We ran r²SCAN on YAcF6 [#84] and found that its nearest neighbours (Y–F) is 2.19 Å and its nearest neighbours (Ac–F) is 2.40 Å.
We ran r²SCAN on Sr2Ga3Si [#69] and found that its nearest neighbours (Ga–Si) is 2.44 Å and its nearest neighbours (Sr–Ga) is 3.39 Å.
We ran r²SCAN on CoRu3Ga4 [#123] and found that its nearest neighbours (Co–Ga) is 2.52 Å and its nearest neighbours (Ru–Ga) is 2.57 Å.
When Hf3CrB7 [#63] is calculated with r²SCAN, the nearest neighbours (B–B) is 1.74 Å, the nearest neighbours (Cr–B) is 2.20 Å and the nearest neighbours (Hf–B) is 2.47 Å.
We ran r²SCAN on ZrAuGa [F-43m] and found that its nearest neighbours (Au–Ga) is 2.71 Å and its nearest neighbours (Zr–Au) is 2.71 Å.
When AcNiReO6 [#149] is calculated with r2SCAN+U, the nearest neighbours (Re–O) is 1.88 Å, the nearest neighbours (Ni–O) is 2.04 Å and the nearest neighbours (Ac–O) is 2.53 Å.
We ran r²SCAN on Nb2F5 [#229] and found that its nearest neighbours (Nb–F) is 2.06 Å.
When Cs2Rb3UO6 [#12] is calculated with r²SCAN, the nearest neighbours (U–O) is 2.06 Å, the nearest neighbours (Rb–O) is 2.78 Å and the nearest neighbours (Cs–O) is 3.01 Å.
We ran r²SCAN on Ba2NpTaO6 [C2/m] and found that its nearest neighbours (Ta–O) is 2.00 Å, its nearest neighbours (Np–O) is 2.33 Å and its nearest neighbours (Ba–O) is 2.75 Å.
When Ni14RhGe [#38] is calculated with r²SCAN, the nearest neighbours (Ni–Ni) is 2.45 Å and the nearest neighbours (Rh–Ge) is 2.48 Å.
When Ca4Zn3Sn [#166] is calculated with r²SCAN, the nearest neighbours (Ca–Zn) is 3.09 Å and the nearest neighbours (Ca–Sn) is 3.22 Å.
We ran r²SCAN on Sc5AuIn4 [P4/mmm] and found that its nearest neighbours (Sc–Au) is 2.90 Å and its nearest neighbours (Sc–In) is 3.13 Å.
When Zn2Ga3Sn [#63] is calculated with r²SCAN, the nearest neighbours (Zn–Ga) is 2.68 Å, the nearest neighbours (Zn–Zn) is 2.68 Å, the nearest neighbours (Ga–Ga) is 2.71 Å and the nearest neighbours (Ga–Sn) is 2.84 Å.
When C6H20CuN4O6 [#2] is calculated with r2SCAN+rVV10, the nearest neighbours (H–O) is 0.98 Å, the nearest neighbours (N–H) is 1.02 Å, the nearest neighbours (H–C) is 1.09 Å, the nearest neighbours (C–O) is 1.25 Å and the nearest neighbours (N–Cu) is 2.00 Å.
When YSb3 [#25] is calculated with r2SCAN+rVV10, the nearest neighbours (Sb–Sb) is 2.91 Å and the nearest neighbours (Y–Sb) is 3.09 Å.
When Rb2Y2SnS6 [#12] is calculated with r2SCAN+rVV10, the nearest neighbours (Sn–S) is 2.58 Å, the nearest neighbours (Y–S) is 2.74 Å and the nearest neighbours (Rb–S) is 3.30 Å.
We ran r²SCAN on Ca2Ni4ZnAs3 [#115] and found that its nearest neighbours (Ni–As) is 2.32 Å, its nearest neighbours (Ni–Zn) is 2.37 Å and its nearest neighbours (Ca–As) is 3.08 Å.
When Ca4Al6CrO16 [#82] is calculated with r²SCAN, the nearest neighbours (Cr–O) is 1.64 Å, the nearest neighbours (Al–O) is 1.73 Å and the nearest neighbours (Ca–O) is 2.31 Å.
We ran r2SCAN+rVV10 on CsGdS2 [R-3m] and found that its nearest neighbours (Gd–S) is 2.79 Å and its nearest neighbours (Cs–S) is 3.47 Å.
We ran r²SCAN on ordered Ba0.125Sr0.75Ca0.125 [#200] and found that its nearest neighbours (Sr–Sr) is 3.77 Å, its nearest neighbours (Sr–Ca) is 4.27 Å and its nearest neighbours (Ba–Sr) is 4.29 Å.
When Y3Ag2Ge4 [#12] is calculated with r²SCAN, the nearest neighbours (Ge–Ge) is 2.48 Å, the nearest neighbours (Ag–Ge) is 2.49 Å and the nearest neighbours (Y–Ge) is 2.97 Å.
When ScMg4Pd15 [#123] is calculated with r²SCAN, the nearest neighbours (Mg–Pd) is 2.77 Å, the nearest neighbours (Pd–Pd) is 2.77 Å and the nearest neighbours (Sc–Pd) is 2.79 Å.
We ran r²SCAN on Mo4Cr2Zn3C3 [C2/c] and found that its nearest neighbours (Cr–C) is 2.01 Å, its nearest neighbours (Mo–C) is 2.08 Å and its nearest neighbours (Cr–Zn) is 2.69 Å.
We ran r²SCAN on SrCu3Al5 [Cmcm] and found that its nearest neighbours (Cu–Al) is 2.42 Å and its nearest neighbours (Sr–Cu) is 3.35 Å.